First-principles data

Crystal & Symmetry & System & Method & Surface electron affinity [eV] \\
\hline
orthorhombic InBi3Te6(110) surface & Cmc21 & 9.6-Å-thick slab & revTPSS & 4.44 \\